Computed values

crystal; symmetry; theory; result
C6H4CuN2O10; C2/c, no. 15; r2SCAN+rVV10; "44 component of the elastic stiffness tensor in Voigt notation 16.3 GPa; 55 component of the elastic stiffness tensor in Voigt notation 24.8 GPa; 66 component of the elastic stiffness tensor in Voigt notation 8.2 GPa; 15 component of the elastic stiffness tensor in Voigt notation 22.6 GPa; 25 component of the elastic stiffness tensor in Voigt notation 2.3 GPa; 35 component of the elastic stiffness tensor in Voigt notation 9.4 GPa"
Co2NbV; P4/mmm, no. 123; r²SCAN; "11 component of the elastic stiffness tensor in Voigt notation 287 GPa; 12 component of the elastic stiffness tensor in Voigt notation 142 GPa; 13 component of the elastic stiffness tensor in Voigt notation 159 GPa; 33 component of the elastic stiffness tensor in Voigt notation 300 GPa; 44 component of the elastic stiffness tensor in Voigt notation 101 GPa; 66 component of the elastic stiffness tensor in Voigt notation 97.7 GPa"